Compound; Space group; System; experiment; Functional; Remark; Result
RuOF; P42/m, tetragonal; -; -; r2SCAN meta-GGA; without LO-TO splitting; highest optical phonon frequency at Γ 759 cm^-1
GaAs; -; -; electronic permittivity 10.86 (zincblende, oscillator fit to infrared data); HSE06, on the structure from r2SCAN; -; ion-clamped dielectric constant from the HSE06 hybrid functional 10.86
P4/mmm FeNi(001) on I4/mmm Ba2ZnN2(001); -; -; -; r2SCAN+rVV10 with HSE06 band edges; this method failed a lab check: a barrier's change between two metals on one substrate; "Schottky barrier height for electrons 0.94 eV; Schottky barrier height for holes 0.25 eV"
hexagonal Li3P; P63/mmc; interstitial P; -; r2SCAN with HSE06 band edges; further charges may be stable; "no. of unpaired electrons for defect charge +3 0.00; no. of unpaired electrons for defect charge +1 0.00; no. of unpaired electrons for defect charge 0 1; no. of unpaired electrons for defect charge -1 0.00"
C10Cl8; P21/c, monoclinic; -; -; r2SCAN+D3(BJ)-ATM; -; theoretical band gap 2.3 eV
VCrO5; Pnma, orthorhombic; -; -; HSE06 hybrid DFT; -; theoretical smallest valence-to-conduction band separation at the same k-point 2.35 eV
Fm-3m Ni(100) deposited on P-4m2 Si3Ge(110) [diamond structure (100)]; -; -; -; r2SCAN+rVV10; -; "minimum distance across the interface d_min 2.25 Å; dipole potential step across the interface 0.16 eV"
Zr3HfO8; P1, triclinic; O-site vacancy, 1a position (0.34, 0.36, 0.4), optimal growth conditions for forming this defect; -; r2SCAN with HSE06 band edges; further charges may be stable; "formation energy (charge +2, Fermi level at VBM) -6.38 eV; formation energy (charge +1, Fermi level at VBM) -2.89 eV; formation energy (charge 0, Fermi level at VBM) 1.13 eV; formation energy (charge -1, Fermi level at VBM) 6.01 eV; formation energy (charge -2, Fermi level at VBM) 10.96 eV"
VNi2S4; Imma, orthorhombic; -; -; r2SCAN with spin–orbit coupling; -; "MCA energy 0.041 meV per magnetic atom; spin-only saturation magnetization μ₀M_s 0.12 T"
SnCaO2S; P4mm, tetragonal; -; -; r2SCAN meta-GGA; -; "number of 5s electrons per tin atom in filled states 0.8; normalized first moment of the occupied Sn 5s projected density of states about the VBM -6.89 eV; number of 5p electrons per tin atom in filled states 1.2; normalized first moment of the occupied Sn 5p projected density of states about the VBM -4.58 eV; number of 2p electrons per oxygen atom in filled states 5.1; normalized first moment of the occupied O 2p projected density of states about the VBM -2.53 eV"
C10H14O2; P21/c; -; -; r2SCAN with spin–orbit coupling; -; "valence-band spin-splitting energy 0.00 meV; linear-in-k valence-band spin-splitting parameter 0.00 eV Å; spin splitting Δ_CB 0.00 meV; CB spin-splitting coefficient α 0.00 eV Å"
YCuOS; P21; -; -; r2SCAN meta-GGA; -; "energy above the convex hull 138 meV per atom; E_coh 5.60 eV atom⁻¹; volumetric mass density 4.09 g/cc"
Cu2Ag2Co3; I4mm, tetragonal; -; -; PBEsol+DMFT; -; "maximum long-time d-shell magnetic moment in the paramagnetic phase 1.610 Bohr magnetons; max. d-shell μ_inst 1.841 Bohr magnetons"
Sn3AgHf5; P63/mcm, hexagonal; -; -; r2SCAN meta-GGA; -; worst-axis resistivity scaling figure of merit ρ_0 × λ 46.8 ×10⁻¹⁶ Ω m²
Ag2Al2SeS3; C2; S on Al's site, in the growth that favours it most; -; r2SCAN with HSE06 band edges; -; "formation energy (charge +2, Fermi level at VBM) 2.76 eV; formation energy (charge +1, Fermi level at VBM) 2.56 eV; formation energy (charge 0, Fermi level at VBM) 3.27 eV; formation energy (charge -1, Fermi level at VBM) 4.52 eV; formation energy (charge -2, Fermi level at VBM) 6.77 eV; formation energy (charge -3, Fermi level at VBM) 9.21 eV"
Pt2Ta; Cmcm, orthorhombic; -; -; HSE12s; -; theoretical band gap 0.0 eV